First-principles data

[r2SCAN+rVV10] tetragonal AlGaAs2 (112) [zincblende (110)]/tetragonal CuAlSe2 (110) heterointerface, fit 2 (remark: not checked against measurements): ΔE_v (film relative to the substrate) = 0.02 eV, ΔE_c (film relative to the substrate) = -0.13 eV
[r2SCAN+rVV10 with HSE06 band edges] SiC (110) (F-43m)/cubic InAs (110) heterointerface: ΔE_v (film relative to the substrate) = -1.01 eV, ΔE_c (film relative to the substrate) = 0.925 eV
[r2SCAN+rVV10] Fd-3m Si(110) on I-42d CuGaSe2(110): ΔE_v (film relative to the substrate) = -0.08 eV
[r2SCAN+rVV10 with HSE06 band edges] C2/m BaBiO3(10-1) on F-43m CdSe(110): ΔE_v (film relative to the substrate) = 0.65 eV, ΔE_c (film relative to the substrate) = -0.15 eV
[r2SCAN+rVV10 with HSE06 band edges] cubic AlAs (110)/chalcopyrite MgGeAs2 (110) heterointerface (remark: not checked against measurements): ΔE_v (film relative to the substrate) = -0.27 eV, ΔE_c (film relative to the substrate) = 0.19 eV
[HSE06 hybrid DFT] tetragonal AgAlSe2 (110)/tetragonal MgSiAs2 (110) heterointerface (remark: not checked against measurements): ΔE_v (film relative to the substrate) = -0.64 eV, ΔE_c (film relative to the substrate) = -0.09 eV
[r2SCAN+rVV10 with HSE06 band edges] tetragonal InGaAs2 (100) [zincblende (110)]/orthorhombic Sr2Nb2O7 (010) heterointerface: ΔE_v (film relative to the substrate) = 3.82 eV, ΔE_c (film relative to the substrate) = 0.32 eV
[r2SCAN+rVV10 with HSE06 band edges] tetragonal GeO2 (110)/tetragonal InGaP2 (100) [zincblende (110)] heterointerface: ΔE_v (film relative to the substrate) = -2.07 eV, ΔE_c (film relative to the substrate) = -0.10 eV
[r2SCAN+rVV10 with HSE06 band edges] tetragonal ZnP2 (001)/antifluorite K2Te (111) heterointerface: ΔE_v (film relative to the substrate) = 0.80 eV, ΔE_c (film relative to the substrate) = 0.15 eV
[r2SCAN+rVV10 with HSE06 band edges] Pnma Sr2Si(001) on Fm-3m NaCl(100): ΔE_v (film relative to the substrate) = 5.57 eV, ΔE_c (film relative to the substrate) = -0.322 eV
[r2SCAN+rVV10 with HSE06 band edges] cubic K2PdCl6 (110)/cubic GaAs (110) heterointerface: ΔE_v (film relative to the substrate) = -1.81 eV, ΔE_c (film relative to the substrate) = -0.981 eV
[r2SCAN+rVV10 with HSE06 band edges] rock-salt LiF (100)/hexagonal BeO (10-10) heterointerface: ΔE_v (film relative to the substrate) = -1.89 eV, ΔE_c (film relative to the substrate) = 0.365 eV